Simulation summary

We ran vdW-DF-cx on Ge$_2$TeBr$_2$ (R$\bar{3}$m) and found that its volumetric mass density is 5.11 g/cm^3.